With DFT (PBE), we obtain for V2MoB6 (C2/m) a cell volume (Z = 2) of 147.2 Å³.

With SevenNet-l3i5 (machine-learned potential), we obtain for WTiCN (P-3m1) a cell volume of 81.62 Å³, a number of atoms in the cell of 8 and a volume per atom of 10.20 Å³.

With MACE-MPA-0 (machine-learned potential), we obtain for Hf3V2N5 (R-3m) a cell volume (hexagonal axes) of 317.0 Å³, a number of atoms in the cell of 30 and a volume per atom of 10.57 Å³.

Calculations on Ba2As (I4/mmm) with DFT (PBEsol) yield a cell volume of 428.3 Å³ and a number of formula units Z of 4.